Calculated properties

## MoTaN (P4/nmm), zirconium atom occupying a molybdenum lattice site, 1 of 8 replaced
r2SCAN+SOC results
density of states within about 0.4 eV of the Fermi level: 0.305 states/eV per atom